Computed values

monoclinic ordered K₀.₅Li₀.₅LaBr₄ [P2/m] by r2SCAN+rVV10 → electron mass (along b) 16 m_e
monoclinic C₆H₄BrNO₂Pb [C2/c] by r2SCAN+rVV10 → electron mass (at 3° from [10−1]) 4.7 m_e, electron mass (at 20° from [101]) 20 m_e, electron mass (along b) 45 m_e
orthorhombic SiH₄Se [Amm2] by r2SCAN+rVV10 → electron mass (along a) 0.12 m_e, electron mass (along c) 2.3 m_e, electron mass (along b) 3.0 m_e
tetragonal InThNS₂ [P4/nmm] by DFT-r2SCAN → electron mass (in the ab plane) 0.78 m_e, electron mass (along c) 1.4 m_e